DFT results

| crystal | space group | system | method | remark | result |
|---|---|---|---|---|---|
| Ga6InP3Sb4 | Cm | neutral P-on-Ga antisite (site 3 of 6), 42-atom simulation cell | optPBE-vdW | doubtful: the moment doesn't fit the electron count, so bands are partly filled on this k-mesh | computed HOMO-LUMO energy gap ΔEHL 0.000 eV |
| Mo2Se3Te | P3m1 | Fe incorporated on the Mo sublattice (next to 3 Se and 3 Te), substitution level 1/8 | LDA | - | computed HOMO-LUMO energy gap ΔEHL 0.000 eV |
| GaSc5N6 | P4/mmm | Si incorporated on the N sublattice (site 3 of 4), 8.33% Si-doped | LDA | - | computed HOMO-LUMO energy gap ΔEHL 0.000 eV |
| β-MoMgO4 | - | Mn incorporated on the Mo sublattice (site 2 of 2), substitution level 1/4 | GW (G0W0@r²SCAN) | - | computed HOMO-LUMO energy gap ΔEHL 2.469 eV |
| CaFeTeO6 | P312 | neutral H interstitial, 27-atom cell | HSE06 | - | computed HOMO-LUMO energy gap ΔEHL 0.247 eV; net spin magnetic moment per cell 13 μ_B; maximum local spin moment 3.762 μ_B |
| cubic BaSi2 | - | neutral interstitial N, 24-atom simulation cell | PBEsol | - | computed HOMO-LUMO energy gap ΔEHL 0.000 eV |
| Mn2CoAl | F-43m | Pt substituting for Al, 1 in 8 | r2SCAN | doubtful: the moment doesn't fit the electron count, so bands are partly filled on this k-mesh | computed HOMO-LUMO energy gap ΔEHL 0.000 eV |